First-principles data

Crystal, Symmetry, Method, Result
indium gallium telluride (InGa2Te2), R3m, GGA-PBEsol, "unit-cell volume (hexagonal axes, Z = 3) 386.3 Å³"
indium niobium oxide (InNbO4), Cmmm, GGA-PBEsol, unit cell volume (12 atoms) 148.0 Å³; volume per atom 12.33 Å³
HfZr3O8, P1, r²SCAN, unit cell volume 136.0 Å³; number of formula units Z 1
tantalum niobium carbide (TaNb3C5), Cm, r²SCAN, cell volume V 218.8 Å³; number of formula units Z 2
Li2SiF6, P42/mnm, r²SCAN, cell volume 170.3 Å³; number of formula units Z 2
Mg2ScTi3C2Sn2, Fmmm, r²SCAN, unit cell volume (Z = 4) 648.5 Å³; volume per atom 16.21 Å³
IrAl3, P63/mmc, r²SCAN, volume of the conventional unit cell (Z = 2) 122.0 Å³
OsCaO2Se, P4/mmm, LDA, conventional cell volume 78.56 Å³; number of formula units Z 1